compound; symmetry; theory; result
Sc₂Pt₂Ge₃; Cmcm, orthorhombic; r2SCAN; unit cell volume (28 atoms) 493.6 Å³
SrPdO₃; Cmcm, orthorhombic; r2SCAN+rVV10; "cell volume 242.4 Å³; number of formula units Z 4; volume per atom 12.12 Å³"
Pt₂Cu₃Ag₃; Fmmm, orthorhombic; BLYP; "cell volume V (Z = 4) 514.8 Å³; volume per atom 16.09 Å³"
ThRhSn; P-62m; r2SCAN+rVV10; "cell volume V (9 atoms) 200.7 Å³; volume per atom 22.30 Å³"
CsRbPdSi₂; P3m1, trigonal; PET-OMat-S (machine-learned potential); "cell volume 219.1 Å³; number of formula units Z 1"
Ag₃Au₅; P1̄, triclinic; r2SCAN; unit cell volume (Z = 2) 279.5 Å³
Na₂CdSn; P6₃/mmc, hexagonal; PET-OMat-S (machine-learned potential); "unit cell volume 228.7 Å³; number of formula units Z 2"
PbSe; Cmcm, orthorhombic; rev-vdW-DF2; "cell volume (Z = 4) 229.6 Å³; volume per atom 28.70 Å³"
MgCdMn₂O₄; Pm, monoclinic; PBE; unit cell volume (8 atoms) 113.2 Å³
BiVSe4; Cmcm; PBEsol; "unit-cell volume 680.4 Å³; number of atoms in the cell 24; volume per atom 28.35 Å³"
Al₃As₂Sb; Cm, monoclinic; r2SCAN; "volume of the conventional unit cell 599.1 Å³; number of formula units Z 4; volume per atom 24.96 Å³"
NiLa₃O; Pm3̄m, cubic; HSE06; "unit cell volume 121.4 Å³; number of formula units Z 1"
MgNb₃Ru₄; I4/mmm, tetragonal; r2SCAN; "volume of the unit cell 246.4 Å³; number of formula units Z 2"
Mo₄Ir₃Rh; I4/mmm, tetragonal; r2SCAN; "unit cell volume 235.0 Å³; number of formula units Z 2; volume per atom 14.69 Å³"
MnCr₂Te₄; P1̄, triclinic; PBEsol; "cell volume (7 atoms) 159.5 Å³; volume per atom 22.79 Å³"
GaB₅As₆; Pmm2, orthorhombic; PBEsol; "unit cell volume 179.3 Å³; number of atoms in the cell 12"
YCo₄Al₈; I4/mmm, tetragonal; PBEsol; "volume of the conventional unit cell 362.9 Å³; number of atoms in the cell 26"
TlPS₃; Immm, orthorhombic; vdW-DF3-opt2; "volume of the unit cell (Z = 4) 479.6 Å³; volume per atom 23.98 Å³"
SrWSiN₄; Pca2₁, orthorhombic; r2SCAN; "volume of the unit cell 904.4 Å³; number of atoms in the cell 56"
SiSe₂; I4̄2d, tetragonal; TM; "cell volume V 302.1 Å³; number of atoms in the cell 12"
Rb2Ca6Si4O15; P2/c; r2SCAN; "volume of the conventional unit cell 717.1 Å³; number of formula units Z 2"
SnPb3S3Se; R3m; HISS; volume of the unit cell (hexagonal axes, 24 atoms) 636.6 Å³
cubic SrHfO₃; Pm3̄m, cubic; rSCAN; unit cell volume (Z = 1) 68.88 Å³
AgCdAsS₄; I4̄, tetragonal; MACE-MPA-0 (machine-learned potential); "unit cell volume 341.0 Å³; number of formula units Z 2"